Simulation summary

At the r2SCAN+rVV10 level, cubic HfRu(110) on top of cubic PbSe(100) shows a shortest distance across of 2.51 Å.
According to r2SCAN+U, tetragonal RaCeMn$_2$O$_5$ (space group P4/mmm, tetragonal) has an interband ε2 (3 eV) of 1.0 and an interband ε2 (5 eV) of 2.0.
At the r2SCAN+rVV10 level, orthorhombic NH$_3$BH$_3$ (borane-ammonia complex) (space group Cmc2$_1$, orthorhombic) shows an electrons per atom (filled shells, N 2p) of 4.2, a band centre from the valence band top (filled shells, N 2p) of -5.92 eV, an electrons per atom (filled shells, H 1s) of 0.7, a band centre from the valence band top (filled shells, H 1s) of -3.29 eV, an electrons per atom (filled shells, B 2p) of 2.5 and a band centre from the valence band top (filled shells, B 2p) of -1.20 eV.
At the r2SCAN+rVV10 level, L12 NbIr$_3$(100) on top of hexagonal MgTe(10$\bar{1}$0), fit 2 shows a shortest distance across of 2.59 Å and an interface dipole of -0.0766 eV.
According to r2SCAN+U+rVV10, rhombohedral Cs$_3$Tl$_3$VBr$_8$ (space group R$\bar{3}$m, rhombohedral) has a Neel temperature of 0.97 K, a mean field temperature of 1.3 K, a Curie Weiss temperature of -1.3 K and a magnon bandwidth of 0.23 meV.
According to r2SCAN, monoclinic PdCuGe (space group C2/m, monoclinic) has a bulk modulus of 132 GPa.
According to r2SCAN, tetragonal Sr$_2$Pd$_4$ZnGa$_3$ (space group P$\bar{4}$m2, tetragonal) has a plasma frequency of 4.78 eV, a rms Fermi velocity of 6.37 ×10⁵ m/s, a resistivity times mean free path of 14.3 ×10⁻¹⁶ Ω m², a lowest plasma frequency of 3.86 eV, a highest plasma frequency of 5.18 eV and a resistivity times mean free path along best axis of 11.8 ×10⁻¹⁶ Ω m².
At the r2SCAN level, trigonal Tm$_2$O$_2$(CN$_2$) (space group P$\bar{3}$m1, trigonal) shows a hole mass (in the ab plane) of 2.5 m_e and a hole mass (along c) of 4.0 m_e.
At the r2SCAN level, tetragonal Y$_2$Rh$_4$Ga$_3$Al (space group P$\bar{4}$m2, tetragonal) shows a field gradient Vzz (Y) of -0.65 ×10²¹ V/m², a field gradient's asymmetry (Y) of 0.65, a field gradient Vzz (Al) of -0.32 ×10²¹ V/m², a field gradient's asymmetry (Al) of 0.00, a quadrupole coupling size (Al) of 1.12 MHz and a highest NQR line (Al) of 0.336 MHz.
At the r2SCAN level, LaPd2Al10 (space group Fmmm) shows a states at the Fermi level per eV per atom of its element (La 5d) of 0.54, a states at the Fermi level per eV per atom of its element (La 4f) of 0.18, a states at the Fermi level per eV per atom of its element (Pd 4d) of 0.14 and a states at the Fermi level per eV per atom of its element (Al 3p) of 0.22.
At the r2SCAN+U level, RaY2NiO5 (space group Immm) shows an electron density of states mass of 0.78 m_e, an effective density of conduction states at 300 K of 1.7e+19 per cm³, a distance to the next conduction band of its spin of 0.39 eV, a hole mass of 1.5 m_e, a hole density of states mass of 2.3 m_e and an effective density of valence states at 300 K of 8.7e+19 per cm³.
At the r2SCAN+rVV10 level, tetragonal AgIn$_5$Se$_8$ (space group P$\bar{4}$2m, tetragonal) shows a mean on site force constant (Ag) of 50 N/m, a mean on site force constant (In) of 138 N/m and a mean on site force constant (Se) of 115 N/m.